Q: What does DFT (r2SCAN) give for monoclinic K3VO(CO3)(O2)2 [Cm, monoclinic]?
A: The dNN(C–O) is 1.26 Å, the shortest O–O distance is 1.45 Å, the dNN(V–O) is 1.62 Å and the dNN(K–O) is 2.65 Å.

Task: estimate the DFT (PBEsol) result for As on the O site (As_O) in cubic SnO2 [Pa-3, cubic] (sublattice concentration 1/16).
Answer: ΔE_sub 6.18 eV

Task: estimate the DFT (r2SCAN) result for monoclinic SrAg2SnSe2S2 [C2, monoclinic].
Answer: powder d_eff 9.83 pm/V, maximum SHG coefficient d for parallel pump and harmonic polarizations 16.0 pm/V and Miller's rule coefficient Δ 0.046 pm/V

Task: estimate the DFT (r2SCAN) result for rhombohedral Y(HCO2)3 [R3m, rhombohedral].
Answer: formation energy per atom -1.54 eV atom⁻¹

Q: What does DFT (r2SCAN) give for a (1 0 0)-oriented cubic HfTaCr4 surface [F-43m, cubic] (2 Cr termination above Ta)?
A: The work function φ is 3.99 eV.

Task: estimate the the RPA on formation and cohesion (on r2SCAN's orbitals) result for triclinic LiC3H2N7·H2O [P-1, triclinic].
Answer: RPA cohesive energy 4.34 eV atom⁻¹ and RPA-calculated E_form -0.09 eV atom⁻¹

Q: What does DFT (r2SCAN) give for cubic Sc4Ru7Si6 [Im-3m, cubic]?
A: The imaginary part of the dielectric constant due to interband transitions at 3 eV is 18 and the imaginary part of the dielectric constant due to interband transitions at 5 eV is 9.2.

Q: What does r2SCAN+rVV10 give for a (10-13)-oriented trigonal Sc3Sb2S surface [P-3m1, trigonal]?
A: The surface energy γ is 0.85 J/m².

Q: What does r2SCAN+rVV10 give for Tl2CaNb2O7 [C2/m]?
A: The energy above the convex hull is 18 meV/atom, the cohesive energy Ec is 5.91 eV atom⁻¹, the ρ is 7.06 g/cm3 and the formation energy per atom including spin-orbit coupling is -2.511 eV atom⁻¹.

Task: estimate the hybrid DFT (HSE06) result for interstitial F next to interstitial F in wurtzite GaN [P63mc] (remark: F_i can rearrange into a lower defect).
Answer: E_bind (isolated defects minus complex) for n-type limit, EF = Ec 0.01 eV

Task: estimate the DFT (PBEsol) result for tetragonal LiKSTe4 [I-4, tetragonal] (remark: doubtful: it relaxed to a cell whose proportions differ from the given one's by over 8%).
Answer: lowest zone-center optical phonon frequency (negative if imaginary) -92.60 cm⁻¹

Task: estimate the DFT (r2SCAN) result for orthorhombic FeCo2B [Pnma, orthorhombic].
Answer: formation energy per atom -0.18 eV atom⁻¹

Q: What does DFT (r2SCAN) give for orthorhombic SrLaRu2O6 [Pmn2_1, orthorhombic]?
A: The Sr 4d PDOS at EF (states/eV/Sr atom) is 0.027, the La 5d PDOS at EF (states/eV/La atom) is 0.051, the La 4f PDOS at EF (states/eV/La atom) is 0.028, the Ru 4d PDOS at EF (states/eV/Ru atom) is 1.17 and the O 2p PDOS at EF (states/eV/O atom) is 0.14.

Q: What does r2SCAN+rVV10 give for monoclinic Pb2CdO2Cl2 [C2/m, monoclinic]?
A: The B/G is 2.28, the longitudinal sound velocity is 2.87 km/s, the vt is 1.51 km/s, the average sound velocity is 1.69 km/s, the Debye temperature TD is 181 K and the κ_min is 0.43 W/mK.

Q: What does DFT (r2SCAN) give for tetragonal La2Zr2O5Se2 [I4/mmm, tetragonal] (absolute temperature 300 K)?
A: The 50% thermal conductivity accumulation frequency at 100 nm grain size is 84 cm⁻¹ and the 90% thermal conductivity accumulation frequency at 100 nm grain size is 294 cm⁻¹.

Task: estimate the HSE06+BSE result for triclinic C4H5N3O2 [P1, triclinic].
Answer: lowest direct exciton binding energy 2.698 eV and lowest optically allowed excitonic transition energy 2.271 eV

Task: estimate the r2SCAN+U result for AgMn2SnCl8 [P2/m].
Answer: Mn spin moment magnitude (with SOC) 4.44 Bohr magnetons, Sn spin moment magnitude (with SOC) 0.21 Bohr magnetons and net μ_spin (SOC) 9.02 μB per formula unit

Task: estimate the DFT (r2SCAN) result for Mg2NiRh [P4/mmm].
Answer: calculated Eg 0.00 eV

Q: What does DFT (r2SCAN) give for As substituting for N in Ti6CN2 [P42/mnm] (1 in 8)?
A: The electronic density of states near the Fermi level (within about 0.4 eV) is 0.516 states/eV per atom.

Q: What does DFT (r2SCAN) give for C14 YMg2?
A: The superconducting gap parameter Δ is 0.015 meV, the London penetration depth λL is 70 nm, the coherence length is 3600 nm, the electronic specific heat coefficient γ including electron-phonon enhancement is 8.4 mJ/(K² mol of formula units), the N(EF) for both spins is 0.87 per eV per atom and the unscreened plasma energy ħω_pl is 3.3 eV.

Task: estimate the DFT (r2SCAN) result for monoclinic In5Ga4 [C2/m, monoclinic].
Answer: 4p orbital population per Ga atom (occupied states) 2.0 and Ga 4p-band center vs. EF (occupied states) -3.60 eV

Task: estimate the hybrid DFT (HSE06) result for C2H30MgO18S2 [R-3].
Answer: calculated Eg^dir 7.26 eV and bandgap calculated with spin–orbit coupling (SOC) 7.25 eV

Task: estimate the DFT (r2SCAN) result for tetragonal Sc4NbV3Si4 [I-42m, tetragonal] (remark: doubtful: the cell and its end members may not have kept one structure).
Answer: mixing enthalpy with respect to P4/nmm ScNbSi and P4/nmm ScVSi 5.675 meV/atom

Q: What does DFT (r2SCAN) give for orthorhombic KInSe [Cmcm, orthorhombic] (constrained to the KAuSe lattice)?
A: The lowest zone-center optical phonon frequency (negative if imaginary) is -77.45 cm⁻¹.